Calculated properties

[HSE06+SOC] orthorhombic sodium perchlorate (space group Cmcm, #63), n-type carriers: Seebeck coefficient (1e+18 cm⁻³ doping, 600 K) = -513 uV/K, Seebeck coefficient (1e+19 cm⁻³ doping, 600 K) = -316 uV/K, Seebeck coefficient (1e+20 cm⁻³ doping, 600 K) = -138 uV/K
[r2SCAN+rVV10] CdSnP2(110) [I-42d] with a ZnSnP2(110) [I-42d] overlayer: interface separation work (W_sep) = 1.76 J/m2, minimum distance across the interface = 2.39 Å, potential step due to the interface dipole = 0.09 eV
[HSE06+SOC] tetragonal C10H8CdN2O4S (space group P-421m, #113), n-type carriers (remark: The electrons are so heavy that they may hop rather than move in bands, which the calculation assumes): Seebeck coefficient (1e+18 cm⁻³ doping, 600 K) = -750 uV/K, Seebeck coefficient (1e+19 cm⁻³ doping, 600 K) = -552 uV/K, Seebeck coefficient (1e+20 cm⁻³ doping, 600 K) = -353 uV/K, Seebeck coefficient (1e+21 cm⁻³ doping, 600 K) = -146 uV/K
[r²SCAN] monoclinic AgMgPd3 (space group C2/c, #15): elastic tensor component C44 = 42.7 GPa, elastic tensor component C55 = 32.4 GPa, elastic tensor component C66 = 55.3 GPa, elastic tensor component C15 = 19.5 GPa, elastic tensor component C25 = -21.1 GPa, elastic tensor component C35 = -3.5 GPa